Calculated properties

lanthanum iridium gold arsenide (La$_{2}$Ir$_{4}$AuAs$_{3}$) (P$\bar{4}$m2, No. 115)
functional: r2SCAN meta-GGA
unit cell volume: 190.3 Å³
number of atoms in the cell: 10

As$_{8}$Te$_{9}$ (R$\bar{3}$m, No. 166)
functional: DFT-LDA
unit-cell volume (hexagonal axes): 1342 Å³
number of formula units Z: 3

Mg-Zn-Al compound Mg$_{6}$Zn$_{2}$Al (Immm, No. 71)
functional: r2SCAN meta-GGA
volume of the conventional unit cell: 721.4 Å³
number of formula units Z: 4
volume per atom: 20.04 Å³

Zr$_{3}$Si$_{3}$N$_{8}$ (P$\bar{6}$, No. 174)
functional: PET-MAD-S 1.6+D3(BJ) (machine-learned potential)
cell volume: 186.8 Å³
number of atoms in the cell: 14

CaSn2O3 (Pnma)
functional: r2SCAN+rVV10
unit cell volume: 429.8 Å³
number of formula units Z: 4
volume per atom: 17.91 Å³

pyrite-type silica (Pa$\bar{3}$, No. 205)
functional: DFT (PBEsol)
cell volume: 88.24 Å³
number of atoms in the cell: 12
volume per atom: 7.353 Å³

silver cobalt tin selenide (Ag$_{2}$CoSn$_{3}$Se$_{8}$) (R$\bar{3}$m, No. 166)
functional: r2SCAN meta-GGA
unit cell volume (hexagonal axes): 1025 Å³
number of formula units Z: 3

barium erbium oxide (BaEr$_{2}$O$_{4}$) (Fd$\bar{3}$m, No. 227)
functional: DFT (PBE)
cell volume V (Z = 8): 976.1 Å³

Ba-Ag-Sn compound Ba$_{3}$Ag$_{3}$Sn$_{8}$ (C2/m, No. 12)
functional: r2SCAN meta-GGA
cell volume: 803.9 Å³
number of atoms in the cell: 28

zinc-blende aluminum arsenide
functional: GFN1-xTB (tight binding)
conventional cell volume (8 atoms): 173.7 Å³
volume per atom: 21.71 Å³

gallium tantalum niobium oxide (Ga$_{2}$TaNbO$_{8}$) (Cmmm, No. 65)
functional: DFT (PBEsol)
conventional cell volume: 261.5 Å³
number of atoms in the cell: 24
volume per atom: 10.90 Å³

lithium zinc bismuth fluoride (LiZnBiF$_{6}$) (P3, No. 143)
functional: SevenNet-0 (machine-learned potential)
conventional cell volume: 110.0 Å³
number of atoms in the cell: 9

PbCdH₄ (lead cadmium hydride) (P4/mmm)
functional: MACE-MPA-0 (machine-learned potential)
cell volume V: 76.81 Å³
number of formula units Z: 1

calcium magnesium tungsten oxide (CaMg$_{2}$WO$_{6}$) (R3, No. 146)
functional: DFT (PBEsol)
unit cell volume (hexagonal axes, Z = 3): 344.0 Å³
volume per atom: 11.47 Å³

LaSb$_{2}$O$_{4}$I (P4/mmm, No. 123)
functional: SevenNet-0 (machine-learned potential)
conventional cell volume: 150.4 Å³
number of formula units Z: 1
volume per atom: 18.80 Å³

B11 TiAg
functional: EAM (force field)
volume of the unit cell (4 atoms): 70.80 Å³
volume per atom: 17.70 Å³

NaCaHg2 (Fm-3m)
functional: r2SCAN meta-GGA
cell volume (16 atoms): 407.4 Å³
volume per atom: 25.46 Å³

Na2CuTiO4 (P-1)
functional: r2SCAN+U
unit cell volume: 171.7 Å³
number of atoms in the cell: 16

Sc$_{8}$As$_{3}$PSe$_{4}$ (R$\bar{3}$m, No. 166)
functional: r2SCAN meta-GGA
unit cell volume (hexagonal axes): 974.4 Å³
number of formula units Z: 3

CeYIr6B4 (P6/mmm)
functional: MACE-MPA-0 (machine-learned potential)
cell volume (Z = 1): 163.1 Å³

GaVC2 (R3m)
functional: DFT (PBE)
cell volume (hexagonal axes, 12 atoms): 146.5 Å³

silver gold selenide (AgAuSe) (Fmmm, No. 69)
functional: HSE06 hybrid DFT
unit cell volume (24 atoms): 988.6 Å³
volume per atom: 41.19 Å³

Ta-Ru compound Ta$_{3}$Ru (Fm$\bar{3}$m, No. 225)
functional: MACE-MPA-0 (machine-learned potential)
conventional cell volume: 269.6 Å³
number of formula units Z: 4

cadmium mercury telluride (CdHgTe$_{2}$) (P3m1, No. 156)
functional: Stillinger-Weber (force field)
unit-cell volume (4 atoms): 135.4 Å³